{"formula": "TiN(001) on a β-gallia-type Ga2O3(100) substrate", "xc": "r2SCAN+rVV10", "interface spacing [angstrom]": 2.49}